r2SCAN meta-GGA run on V7Pt intermetallic (Im-3m, no. 229) finished: net magnetic moment = 0.00 μB per atom
HSE06 hybrid DFT run on KVBr6 (potassium vanadium bromide) (F-43m, no. 216) finished: computed band gap = 1.29 eV